## Ba2SnP2Te (Pnma)
r²SCAN+rVV10 results
conventional cell volume: 799.9 Å³
number of atoms in the cell: 24